Calculated properties

With r2SCAN, we obtain for Mg2InSn2 (P4/mbm) a states at the Fermi level per eV per atom of its element (In 5s) of 0.11, a states at the Fermi level per eV per atom of its element (In 5p) of 0.22, a states at the Fermi level per eV per atom of its element (Sn 5s) of 0.050 and a states at the Fermi level per eV per atom of its element (Sn 5p) of 0.47.

Calculations on Mg6NiAu5 (Cmmm) with r2SCAN yield a formation energy of -0.51 eV per atom.

Calculations on CuBSeS (Cc) (300 K) with r2SCAN yield a cubic forces at classical thermal displacements percent of harmonic of 16, a four phonon percent of heat carrying phonons scattering of 6 and a tunnelling percent of conductivity of 2.

Calculations on V5Si (Cmmm) (P = 4.5 GPa) with HSE06 yield a calculated band gap of 0.00 eV.

Calculations on NH4BePO4 (Pna21) with r2SCAN yield an electron Frohlich coupling of 2.64, an electron polaron binding of 215 meV, an electron polaron mass of 0.92 m_e, a hole Frohlich coupling of 7.03 and a mean longitudinal polar phonon of 79 meV.

With r2SCAN, we obtain for a (011)-oriented surface of Fe3Al3Si2 (P-1) a work function of 4.57 eV.

Calculations on KCr3S5 (C2/m) with r2SCAN yield a hole mass (at 19° from c) of 4.0 m_e, a hole mass (along b) of 4.4 m_e and a hole mass (at 19° from the normal to the bc plane) of 13 m_e.

With PBEsol, we obtain for the (110) surface of MnFe2CoNi2 (P4mm) (3.5 Å film) a surface energy of 2.79 J/m².